Calculated properties

* ilmenite-type LiAsO3 (R-3): r2SCAN+rVV10 net magnetization 0.0 μB per atom
* BaCo2Sn2 (I4/mmm), on the lattice of BaIr2Sn2: HSE06 hybrid DFT (remark: doubtful: the run may have ended in a false, metastable or unconverged electronic or spin state) net magnetization 0.9 μB per atom